Simulation summary

r2SCAN+rVV10 and r2SCAN run on Ag2ZnSiTe4 (space group I-42m) finished: elastic constant (C11) = 61.8 GPa, elastic constant (C12) = 43.2 GPa, elastic constant (C13) = 43.7 GPa, elastic constant (C33) = 69.2 GPa, elastic constant (C44) = 20.0 GPa, elastic constant (C66) = 23.5 GPa
r²SCAN run on SrPd6Ga4 (space group P-6m2) finished: elastic constant (C11) = 187 GPa, elastic constant (C12) = 99.4 GPa, elastic constant (C13) = 103 GPa, elastic constant (C33) = 176 GPa, elastic constant (C44) = 54.9 GPa
r²SCAN run on Ba2Pd2Zn (space group Immm) finished: elastic constant (C44) = 11.0 GPa, elastic constant (C55) = 9.2 GPa, elastic constant (C66) = 22.1 GPa
r²SCAN run on Sr5V2N6 (space group C2/c) finished: elastic constant (C11) = 146 GPa, elastic constant (C12) = 64.2 GPa, elastic constant (C13) = 49.2 GPa, elastic constant (C22) = 114 GPa, elastic constant (C23) = 65.8 GPa, elastic constant (C33) = 154 GPa